Computed values

Compound  Symmetry  Case  Method  Result
ReN2  P21/c, monoclinic  -  r²SCAN  formation energy from the elements 0.03 eV per atom
ZrFeNi2Pd2  Imm2, orthorhombic  -  PBEsol  D(E) averaged from about 0.4 eV below to about 0.4 eV above EF 1.049 states/eV per atom; DOS spin polarization near EF -56.89 %; maximum atom-resolved spin moment 2.923 μ_B
francisite-type BiCu3O2(SeO3)2I  -  for T = 300 K  r2SCAN+rVV10  size of cubic forces relative to harmonic forces in per cent for classical thermal motion 17; percentage contribution of four-phonon processes to the scattering of heat-carrying phonons 14; percentage contribution of tunneling to thermal conductivity 14
CoAl3O6  R-3  -  r²SCAN  calculated minimum direct band gap 2.49 eV